First-principles data

We ran HSE06 on BiGaSe4 (#65) (remark: doubtful: it relaxed to a cell whose proportions differ from the given one's by over 8%; without LO-TO splitting) and found that its highest phonon wavenumber at q = 0 (without LO–TO splitting) is 207 cm^-1.
We ran r²SCAN with HSE06 band edges on a boron vacancy defect in CaSnB2O6 (#148) (remark: further charges may be stable) and found that its number of singly occupied orbitals in the +3 charge state is 0.00, its number of singly occupied orbitals in the +2 charge state is 1, its number of singly occupied orbitals in the +1 charge state is 0.00, its number of singly occupied orbitals in the -2 charge state is 1 and its number of singly occupied orbitals in the -3 charge state is 0.00.